InCu2Au3 (P-6m2) by PET-OMat-S (machine-learned potential) => modulus of rigidity (Hill average) 18.16 GPa, E_VRH 51.52 GPa, C11 109.9 GPa, C12 94.08 GPa, C13 99.53 GPa, C33 163.2 GPa
InAl2Cu3Se6 (C2) by rVV10 => modulus of rigidity (Hill average) 15.00 GPa, E_VRH 38.73 GPa, Γ-point frequency of the computational cell's topmost phonon branch 346.4 cm^-1, CuAlSe2–CuInSe2 mixing energy (P-4m2 endmembers as reference) -9.248 meV/atom, Poisson's ratio (Hill) 0.291
ZrSc2CuO (P4/mmm) by MACE-MPA-0 (machine-learned potential) => modulus of rigidity (Hill average) 53.82 GPa, E_VRH 138.6 GPa, C11 164.8 GPa, C12 77.19 GPa, C13 77.61 GPa, C33 186.1 GPa
Co3Fe2Mn (P2/m) by GGA-PBEsol (remark: doubtful: the cells may be in different spin or electronic states, so their differences needn't come from the stated change) => modulus of rigidity (Hill average) 156.9 GPa, E_VRH 390.5 GPa
Bi2Hf4SbP (P-3m1) by MACE-MPA-0 (machine-learned potential) => modulus of rigidity (Hill average) 48.84 GPa, E_VRH 127.5 GPa, C11 149.0 GPa, C12 74.54 GPa, C13 97.27 GPa, C33 152.0 GPa
KCaI2Br (P1) by PET-OMat-S (machine-learned potential) => modulus of rigidity (Hill average) 4.10 GPa, E_VRH 11.07 GPa, Γ-point frequency of the computational cell's topmost phonon branch 190.3 cm^-1, KCaBr3–KCaI3 mixing energy (R-3 endmembers as reference) 5.887 meV/atom, Poisson's ratio (Hill) 0.351, isotropic aggregate V_P 2.388 km s⁻¹
BaAu3Si (I4mm) by PET-OMat-S (machine-learned potential) => modulus of rigidity (Hill average) 19.15 GPa, E_VRH 52.64 GPa, C11 109.7 GPa, C12 38.64 GPa, C13 62.34 GPa, C33 82.49 GPa
ScYN2 (C2/m) by GGA-PBEsol => modulus of rigidity (Hill average) 138.5 GPa, E_VRH 332.3 GPa, Poisson's ratio (Hill) 0.200, isotropic aggregate V_P 8.382 km s⁻¹, S-wave velocity of the polycrystalline material 5.134 km s⁻¹, Debye temperature from elastic wave velocities 721.6 K
Cu2ZnSnSe2Te2 (Fmm2) by PET-OMAD-S (machine-learned potential) => modulus of rigidity (Hill average) 20.95 GPa, E_VRH 55.92 GPa, Poisson's ratio (Hill) 0.335, isotropic aggregate V_P 3.765 km s⁻¹, S-wave velocity of the polycrystalline material 1.877 km s⁻¹, Debye temperature from elastic wave velocities 213.6 K
SnIn2ZnAs4 (I-42m) by GGA-PBEsol => modulus of rigidity (Hill average) 28.69 GPa, E_VRH 73.94 GPa, C11 82.80 GPa, C12 45.73 GPa, C13 45.82 GPa, C33 84.65 GPa
Al3GaSc4N8 (R3m) by PET-MAD-S 1.6 (machine-learned potential) => modulus of rigidity (Hill average) 163.8 GPa, E_VRH 397.3 GPa, C11 467.8 GPa, C12 133.6 GPa, C13 85.86 GPa, C33 530.3 GPa
CuTiGe (P-62m) by PET-MAD-S 1.6 (machine-learned potential) => modulus of rigidity (Hill average) 52.44 GPa, E_VRH 139.0 GPa, C11 188.8 GPa, C12 85.63 GPa, C13 120.6 GPa, C33 161.1 GPa
Ga6InCd2Zn3Sr3 (C2) by PET-MAD-S 1.6 (machine-learned potential) => modulus of rigidity (Hill average) 33.24 GPa, E_VRH 82.29 GPa, Γ-point frequency of the computational cell's topmost phonon branch 214.8 cm^-1, SrZnInGa2–SrZnCdGa2 mixing energy (Imm2 endmembers as reference) -1.817 meV/atom, Poisson's ratio (Hill) 0.238, isotropic aggregate V_P 3.953 km s⁻¹
Sc4GaN5 (Imm2) by PET-OMat-S+D3(BJ) (machine-learned potential) => modulus of rigidity (Hill average) 47.71 GPa, E_VRH 129.3 GPa, Poisson's ratio (Hill) 0.355, isotropic aggregate V_P 7.408 km s⁻¹, S-wave velocity of the polycrystalline material 3.514 km s⁻¹, Debye temperature from elastic wave velocities 491.5 K
Al7Ni5 (Amm2) by EAM (force field) (remark: doubtful: it relaxed to a cell whose proportions differ from the given one's by over 8%) => modulus of rigidity (Hill average) 29.71 GPa, E_VRH 79.09 GPa, Poisson's ratio (Hill) 0.331, isotropic aggregate V_P 5.046 km s⁻¹, S-wave velocity of the polycrystalline material 2.536 km s⁻¹, Debye temperature from elastic wave velocities 347.6 K
Al3InAsSb3 (Cm) by PET-OMat-S (machine-learned potential) => modulus of rigidity (Hill average) 26.07 GPa, E_VRH 66.43 GPa, Poisson's ratio (Hill) 0.274, estimated Vickers hardness (empirical correlation) 3.937 GPa, isotropic aggregate V_P 4.349 km s⁻¹, S-wave velocity of the polycrystalline material 2.426 km s⁻¹
Cd4SSeTe2 (R3m) by PET-OMat-S (machine-learned potential) => modulus of rigidity (Hill average) 14.68 GPa, E_VRH 39.26 GPa, C11 63.48 GPa, C12 29.57 GPa, C13 26.61 GPa, C33 69.70 GPa
TaK3O8 (I-42m) by GGA-PBEsol => modulus of rigidity (Hill average) 15.85 GPa, E_VRH 41.29 GPa, C11 85.46 GPa, C12 27.17 GPa, C13 15.79 GPa
Tl3InP2Sb2 (C2) by GGA-PBEsol => modulus of rigidity (Hill average) 20.89 GPa, E_VRH 54.40 GPa, Poisson's ratio (Hill) 0.302, isotropic aggregate V_P 3.265 km s⁻¹, S-wave velocity of the polycrystalline material 1.740 km s⁻¹, Debye temperature from elastic wave velocities 184.1 K
Pt3Pd (Pm-3m) by EAM (force field) => modulus of rigidity (Hill average) 64.11 GPa, E_VRH 178.9 GPa, C11 343.1 GPa, C12 254.1 GPa, C44 81.92 GPa, Poisson's ratio (Hill) 0.395
CuLaSTe (R-3m) by PET-OMat-S (machine-learned potential) => modulus of rigidity (Hill average) 12.51 GPa, E_VRH 34.96 GPa, C11 86.24 GPa, C12 51.32 GPa, C13 38.84 GPa, C33 81.20 GPa
Al2Ga2S2Te3Se (P1) by PET-OMAD-S (machine-learned potential) => modulus of rigidity (Hill average) 17.79 GPa, E_VRH 43.22 GPa, Γ-point frequency of the computational cell's topmost phonon branch 456.0 cm^-1, GaAlSSe2–GaAlSTe2 mixing energy (Cc endmembers as reference) 8.702 meV/atom, Poisson's ratio (Hill) 0.215, isotropic aggregate V_P 3.327 km s⁻¹
RbCaCO3F (P-6m2) by SevenNet-0 (machine-learned potential) => modulus of rigidity (Hill average) 23.03 GPa, E_VRH 59.66 GPa, C11 79.57 GPa, C12 31.09 GPa, C13 30.95 GPa, C33 92.60 GPa
BaNiZnBr6 (P312) by GGA-PBEsol => modulus of rigidity (Hill average) 11.42 GPa, E_VRH 30.67 GPa, C11 55.25 GPa, C12 27.98 GPa, C13 24.13 GPa, C33 36.78 GPa